Computed values

formula	symmetry	functional	remark	result
Na2Cu5Ge4O14	P-1	Boltzmann equation in r2SCAN+U	without scattering by spins	κL,max/κL,min at 300 K from the r²SCAN+U phonon BTE 4.00; lattice thermal conductivity along the least conductive direction at 300 K (BTE, r2SCAN+U) 1.14 W/m-K; average lattice thermal conductivity at 300 K (r2SCAN+U) 3.11 W/m-K
Ni7(PO4)6	P-1	Boltzmann equation in r2SCAN+U	without scattering by electrons or spins; metallic, and in good metals electrons carry most of the heat; the lattice part leaves out scattering by electrons, so may be too high	κL,max/κL,min at 300 K from the r²SCAN+U phonon BTE 1.41; lattice thermal conductivity along the least conductive direction at 300 K (BTE, r2SCAN+U) 2.06 W/m-K; κl,avg (300 K, phonon BTE, r2SCAN+U) 2.48 W/m-K; average lattice thermal conductivity at 300 K for a grain size of 20 nm (r2SCAN+U) 1.61 W/m-K